{"formula": "Cr4Ru", "sg": "I4/m", "xc": "r2SCAN", "unit cell volume [Å³]": 117.7, "number of atoms in the cell": 10}
{"formula": "Mn2Ir", "sg": "Pnma", "xc": "r2SCAN", "unit cell volume (12 atoms) [Å³]": 166.3}
{"formula": "CdGaAlTe4", "sg": "Pc", "xc": "r2SCAN+rVV10", "unit cell volume [Å³]": 450.0, "number of atoms in the cell": 14}
{"formula": "BaHgSn", "sg": "P63/mmc", "xc": "PBEsol", "unit cell volume (6 atoms) [Å³]": 195.5}
{"formula": "antiperovskite K3OI", "xc": "MACE-MPA-0 (machine-learned potential)", "unit cell volume [Å³]": 159.6, "number of formula units Z": 1, "volume per atom [Å³]": 31.92}
{"formula": "Hf2V3Fe", "sg": "R-3m", "xc": "PBEsol", "unit cell volume (hexagonal axes) [Å³]": 272.7, "number of atoms in the cell": 18}
{"formula": "Zn2SnSiN4", "sg": "Pc", "xc": "HSE06", "unit cell volume [Å³]": 188.6, "number of formula units Z": 2}
{"formula": "Ba3Tm2O5Cl2", "sg": "I4/mmm", "xc": "r2SCAN", "unit cell volume (Z = 2) [Å³]": 472.6}
{"formula": "ordered Nb1.5Ta1.5Al", "sg": "R32", "xc": "PBEsol", "unit cell volume (hexagonal axes) [Å³]": 408.9, "number of atoms in the cell": 24}
{"formula": "LiEr3Ir2", "sg": "P-3m1", "xc": "r2SCAN", "unit cell volume (12 atoms) [Å³]": 236.9, "volume per atom [Å³]": 19.74}
{"formula": "Mg2Cd2CaZnO6", "sg": "Cm", "xc": "SevenNet-0 (machine-learned potential)", "unit cell volume (Z = 2) [Å³]": 352.4}
{"formula": "CoFe", "sg": "Pmm2", "xc": "EAM (force field)", "unit cell volume (8 atoms) [Å³]": 90.87}